When Au2 In1 Zn1 (space group P4mm) is calculated with r2SCAN, the density of states at the Fermi level with spin-orbit coupling is 0.25 per eV per atom. We ran r2SCAN on Cu1 Rh1 Sc1 Sn1 (space group F-43m) and found that its density of states at the Fermi level with spin-orbit coupling is 0.48 per eV per atom. When Mn1 Nb1 Ta4 (space group P4/mmm) is calculated with r2SCAN, the density of states at the Fermi level with spin-orbit coupling is 0.84 per eV per atom and the E_coh with spin-orbit coupling is 6.62 eV per atom. We ran r2SCAN+rVV10 on Bi1 S2 Sc1 (space group P2/c) and found that its density of states at the Fermi level with spin-orbit coupling is 0.15 per eV per atom. We ran r2SCAN on Ge1 Ir5 Sc2 (space group Pbam) and found that its density of states at the Fermi level with spin-orbit coupling is 0.29 per eV per atom. When TaNb6Pd (space group I4/mmm) is calculated with r2SCAN, the density of states at the Fermi level with spin-orbit coupling is 0.74 per eV per atom. When Fe3 Ta4 V1 (space group Pmmm) is calculated with r2SCAN, the density of states at the Fermi level with spin-orbit coupling is 0.86 per eV per atom and the E_coh with spin-orbit coupling is 6.10 eV per atom. When Ag1 Bi4 Te7 (space group P-3m1) is calculated with r2SCAN+rVV10, the density of states at the Fermi level with spin-orbit coupling is 0.59 per eV per atom. When UPd2Ga (space group Pnma) is calculated with r2SCAN, the density of states at the Fermi level with spin-orbit coupling is 0.72 per eV per atom. When Ga1 Ir2 Zn1 (space group P4/mmm) is calculated with r2SCAN, the density of states at the Fermi level with spin-orbit coupling is 0.24 per eV per atom. We ran r2SCAN on Au2 Ga1 Sc3 (space group P4/mmm) and found that its density of states at the Fermi level with spin-orbit coupling is 0.56 per eV per atom. When Au2 Sr2 Y1 (space group P4/mbm) is calculated with r2SCAN, the density of states at the Fermi level with spin-orbit coupling is 0.67 per eV per atom.